Calculated properties

TaNbC [#26]
functional: HSE06
unit cell volume (12 atoms): 165.3 Å³

Fe2Te3S [Pm]
functional: PBEsol
unit cell volume: 111.7 Å³
number of formula units Z: 1